DFT results

Compound  Space group  Functional  Result
Sc5LaO9  Cm  r2SCAN meta-GGA  cell length a 13.79 Å; length of lattice vector b 3.262 Å; unit cell dimension c 8.174 Å; theoretical density 4.676 g/cm³; average nearest-neighbor distance ⟨dNN⟩ 2.097 Å; cell angle beta (conventional cell) 101.4 °
SrP  P-62m  r2SCAN+rVV10 and r2SCAN  max. longitudinal piezo coefficient e 0.10 C m⁻²; maximum longitudinal piezoelectric strain constant 1.9 pC/N; maximum shear piezoelectric coefficient d 3.8 pC/N; unsigned hydrostatic piezo coefficient dh 0.0 pC/N; highest longitudinal piezoelectric coefficient g 22.4 mV m/N; (k_t²)_max 0.1 %